PtMn (P4/mmm) was studied in SevenNet-0 (machine-learned potential) (remark: not the ground state), where its volume of the unit cell (Z = 1) equals 30.40 Å³.
Within r²SCAN+rVV10, RbCeTe2 (rubidium cerium telluride) (R-3m, #166) is found to have a cell volume (hexagonal axes, Z = 3) of 476.9 Å³ and a volume per atom of 39.74 Å³.
Within TM, Sr2Ag2PAs (P-6m2, #187) is found to have a conventional cell volume (6 atoms) of 140.6 Å³.
Within r²SCAN+D3, rock-salt caesium fluoride is found to have a conventional cell volume of 213.9 Å³, a number of formula units Z of 4 and a volume per atom of 26.74 Å³.
Within vdW-DF2, LaV2Si2C (P4/mmm, #123) is found to have a unit cell volume (6 atoms) of 98.79 Å³.
Al6MoO12 (aluminum molybdenum oxide) (R-3, #148) was studied in PET-MAD-S 1.6 (machine-learned potential), where its conventional cell volume (hexagonal axes) equals 515.6 Å³ and its number of formula units Z equals 3.
Within HSE, W2C (I4/mcm) is found to have a unit cell volume (12 atoms) of 141.6 Å³.
ScAlZrSe5 (scandium aluminum zirconium selenide) (Pnma, #62) was studied in r²SCAN+rVV10, where its cell volume V equals 842.2 Å³ and its number of formula units Z equals 4.